Calculated properties

## K₂BrF₈ (C2/m, no. 12)
HSE06 results
calculated lowest direct bandgap: 3.92 eV

## InGa3Sb3As (R3m)
HSE06 results
calculated lowest direct bandgap: 0.61 eV
calculated band-gap energy (incl. SOC): 0.37 eV

## C26H26Br2N4O2 (P-1)
HSE06 results
calculated lowest direct bandgap: 1.86 eV
calculated band-gap energy (incl. SOC): 1.86 eV

## Pr₂ThS₅ (Pnma, no. 62)
HSE06 results
remark: 4f levels left out
calculated lowest direct bandgap: 2.22 eV

## BeSiP₂ (I4̄2d, no. 122)
HSE06 results
calculated lowest direct bandgap: 1.87 eV

## FeGaCl₅ (C2/c, no. 15)
r2SCAN+U+rVV10 results
calculated lowest direct bandgap: 3.42 eV

## MgGaBi (F-43m)
r2SCAN+rVV10 results
calculated lowest direct bandgap: 0.38 eV
calculated band-gap energy (incl. SOC): 0.00 eV

## C₁₄H₁₇FO₄ (P1̄, no. 2)
r2SCAN+rVV10 results
calculated lowest direct bandgap: 3.73 eV